Calculated properties

Compound & Space group & Method & Remark & Result \\
\hline
CoSiF8 & P-43m & r2SCAN+U & the magnetic order is undecided & magnetic moment 5.0 μB/formula unit \\
HgInTe₂ & R3̄m & r2SCAN+rVV10 & - & magnetic moment per formula unit 0.00 μB \\
Sc₂PS & P4/mmm & DFT (r2SCAN) & - & magnetic moment per formula unit 0.00 μB \\
RbV2MoO8 & P-1 & r2SCAN+U & - & total magnetic moment per formula unit 0.00 μB \\
Cr₃B₄ & Immm & DFT (PBEsol) & - & total spin moment 0.00 μB per formula unit \\
LiAuGa & P6₃/mmc & DFT (r2SCAN) & - & net moment per formula unit 0.00 μB \\
trimanganese silicide & Pm3̄n & DFT (r2SCAN) & the magnetic order is undecided & magnetic moment 0.00 μB/formula unit \\
NaAlSn5 & P21 & r2SCAN+rVV10 & - & magnetic moment 0.00 μB/formula unit \\